[r2SCAN+rVV10] LiBiS2 in I41/amd (remark: without LO-TO splitting): highest-frequency Γ mode without LO–TO splitting = 228 cm-1
[PET-MAD-S 1.6 (machine-learned potential)] CsCl-type ScRu, -1% biaxial strain in the (001) plane (remark: without LO-TO splitting): highest-frequency Γ mode without LO–TO splitting = 214 cm-1
[r2SCAN meta-GGA] PbLuInS₄ in #62 (remark: without LO-TO splitting): highest-frequency Γ mode without LO–TO splitting = 341 cm-1
[DFT (PBEsol)] gamma-titanium aluminide, +3% biaxial strain in the (001) plane, other dimensions held (remark: without LO-TO splitting): highest-frequency Γ mode without LO–TO splitting = 281 cm-1